CdSnGeAsP [P1, #1] by r2SCAN+rVV10 → magnetic moment per formula unit 0.00 μB
IrSi3As3 [Cm, #8] by r2SCAN+rVV10 → total spin moment per formula unit 0.00 μB
BaIn2SiS6 [P31, #144] by HSE06+D3 → net magnetic moment 0.00 μB per formula unit
Ba16FeSc7Mo8O48 [Fmmm, #69] by r2SCAN+U → magnetic moment per formula unit 0.00 μB
Ni3OsO6 [R3] by r2SCAN+U → total spin moment 0.00 μB per formula unit
Sr2IrCo [R3m, #160] by TM (remark: other calculations of this phase find no net moment) → net magnetisation 1.60 μB per formula unit
Ba2BiTaO6 [C2/m, #12] by DFT-r2SCAN → net magnetisation 0.00 μB per formula unit
CdGa2SnP4 [I-4, #82] by HSE06+D3 → total magnetic moment per formula unit 0.00 μB
cubic perovskite BaRuO3 [Pm-3m] by DFT-PBE → total magnetization per formula unit 1.98 Bohr magnetons
AgMgVF6 [Imma] by DFT-PBE → magnetic moment 2.00 μB/formula unit
Hf2SiAs3 [P-4m2, #115] by r2SCAN+rVV10 → magnetic moment 0.00 μB/formula unit
Ag2ZnGeTe4 [I-4, #82] by DFT-HSE06 → total magnetic moment per formula unit 0.00 μB
Zr2OSe3 [R-3m, #166] by r2SCAN+rVV10 → total magnetic moment 0.00 μB per formula unit
β-NaFeO2-type MgSiN2 by DFT-HSE06 → magnetic moment per formula unit 0.00 μB
Na2Pd(SeO4)2 [P-1, #2] by DFT-r2SCAN → magnetic moment 0.00 μB/formula unit
Ti4Nb4W4CoCu3 [P-43m, #215] by HISS (remark: another spin order may be lower) → net moment per formula unit 1.83 μB
YRu2PtSi2 [Imma, #74] by DFT-r2SCAN → magnetic moment 0.00 μB per formula unit
NiNbO2F2 [C2/c, #15] by PBE+U (remark: another spin order may be lower) → magnetic moment 1.00 μB/formula unit
Mn5Si3 [Cmmm] by DFT-r2SCAN → magnetic moment per formula unit 0.00 μB
RhO2F6 [P-1, #2] by HSE06+D3(BJ) (remark: another spin order may be lower) → total spin moment 1.00 μB/formula unit
Cs2Pt3Te2O12 [C2/m, #12] by DFT-r2SCAN → total spin moment 0.00 μB per formula unit
BaLaPd4Si4 [P4/mmm, #123] by DFT-r2SCAN → magnetic moment per formula unit 0.00 μB
Fe3Ni3SbAs2 [P-62m] by DFT-HSE06 (remark: not the ground state) → net moment per formula unit 9.04 μB
Ca2OI2 [R-3m, #166] by r2SCAN+rVV10 → magnetic moment per formula unit 0.00 μB